PET-OMat-S (machine-learned potential) gives dilanthanum triselenide (P2₁/m, no. 11) a volume of the conventional unit cell of 307.3 Å³ and a number of atoms in the cell of 10.
HISS gives chalcopyrite ZnGeSb₂ a volume of the conventional unit cell of 449.5 Å³ and a number of formula units Z of 4.
r2SCAN+rVV10 gives cubic HfCaF₆ a conventional cell volume of 610.2 Å³, a number of atoms in the cell of 32 and a volume per atom of 19.07 Å³.
r2SCAN+rVV10 gives Au₂Zr (I4/mmm, no. 139) a volume of the conventional unit cell of 111.1 Å³, a number of formula units Z of 2 and a volume per atom of 18.52 Å³.
DFT (r2SCAN) gives PuZnO₄ (Pnc2, no. 30) a unit-cell volume of 152.9 Å³ and a number of formula units Z of 2.
r2SCAN+U gives IrNiO₄ (Cmmm, no. 65) a cell volume (12 atoms) of 124.2 Å³.
SCAN+rVV10 gives AlInLa₂ (P4/mmm, no. 123) a unit-cell volume of 115.6 Å³, a number of formula units Z of 1 and a volume per atom of 28.90 Å³.
DFT (r2SCAN) predicts that Cd₃CaS₄ (Pm3̄m, no. 221) has a conventional cell volume of 168.0 Å³ and a number of atoms in the cell of 8.
DFT (PBEsol) gives CoMo (Pmma, no. 51) a unit-cell volume (Z = 2) of 49.87 Å³.
DFT-LDA gives Sc3Ru2Tl (P4/mmm) a cell volume of 104.9 Å³ and a number of formula units Z of 1.
MACE-MPA-0 (machine-learned potential) predicts that Ni₇Pt₂FeMn (Cm, no. 8) has a unit cell volume (22 atoms) of 266.9 Å³.
DFT (PBE) gives zinc-blende cadmium(II) telluride a unit-cell volume (8 atoms) of 290.1 Å³.